DFT results

DFT-r2SCAN predicts that Co2Ni3Si10 [Immm] has a cell volume V (30 atoms) of 380.1 Å³.
DFT-r2SCAN gives Sr2MgPd4Ga3 [P-4m2] a volume of the unit cell of 203.6 Å³ and a number of formula units Z of 1.
DFT-r2SCAN predicts that ScZrN2 [P4/mmm] has a unit cell volume of 46.76 Å³ and a number of formula units Z of 1.
MACE-MPA-0 (machine-learned potential) predicts that AlB2-type YB2 has a conventional cell volume of 35.84 Å³, a number of atoms in the cell of 3 and a volume per atom of 11.95 Å³.
DFT-r2SCAN gives LiInGe [P63mc] a conventional cell volume (Z = 2) of 125.5 Å³.
DFT-r2SCAN predicts that Mg2ZrPt [F-43m] has a volume of the conventional unit cell of 288.8 Å³ and a number of atoms in the cell of 16.
PBE+D4 gives Al2PAs [R3m] a unit cell volume (hexagonal axes) of 258.5 Å³ and a number of atoms in the cell of 12.
DFT-PBE gives LiNbO3 [C2/m] a cell volume V of 252.5 Å³, a number of atoms in the cell of 20 and a volume per atom of 12.62 Å³.
optB88-vdW predicts that Mg2La3Ag [P4/mmm] has a volume of the unit cell (Z = 1) of 177.3 Å³ and a volume per atom of 29.56 Å³.
mBEEF gives NaScSSe [P3m1] a cell volume of 95.45 Å³ and a number of atoms in the cell of 4.
r²SCAN+D3(BJ) predicts that parascandolaite (KMgF3) has a unit-cell volume (Z = 1) of 62.24 Å³.
r²SCAN+D3(BJ) predicts that Ba2AlO3Br [P4/nmm] has a unit cell volume of 253.5 Å³ and a number of formula units Z of 2.
r²SCAN+SOC predicts that Ca2CdSi [Fm-3m] has a unit cell volume (Z = 4) of 398.6 Å³ and a volume per atom of 24.91 Å³.
DFT-r2SCAN predicts that CrNb2CN2 [I4/mmm] has a volume of the unit cell of 126.6 Å³ and a number of formula units Z of 2.
EAM (force field) gives MoCoNiCu [I-4m2] a volume of the conventional unit cell of 98.39 Å³, a number of formula units Z of 2 and a volume per atom of 12.30 Å³.
DFT-PBEsol gives Hg3Zn3Ga2 [Amm2] a unit-cell volume (16 atoms) of 303.8 Å³.
MACE-MPA-0 (machine-learned potential) predicts that Pb2ZrHfO6 [Pmm2] has a conventional cell volume of 148.8 Å³ and a number of formula units Z of 1.
Stillinger-Weber (force field) gives CdZnSe2 [R3m] a cell volume (hexagonal axes, 12 atoms) of 301.0 Å³.
DFT-r2SCAN predicts that Rb4Al3InBi4H4 [P3m1] has a unit cell volume of 462.4 Å³ and a number of atoms in the cell of 16.
PET-MAD-S 1.6 (machine-learned potential) predicts that AlB3PSbAs2 [Cm] has a unit cell volume of 525.9 Å³ and a number of formula units Z of 4.
SevenNet-0+D3(BJ) (machine-learned potential) gives CsSnBr3 [I4/mcm] a conventional cell volume of 769.0 Å³ and a number of atoms in the cell of 20.
DFT (LDA) predicts that BaLa2Ru [R3m] has a unit cell volume (hexagonal axes) of 415.6 Å³ and a number of formula units Z of 3.
DFT-PBEsol predicts that MnCo2Al [P4/mmm] has a cell volume V (16 atoms) of 178.3 Å³.
DFT-PBEsol gives Co4Rh [I4/m] a unit cell volume (Z = 2) of 111.9 Å³.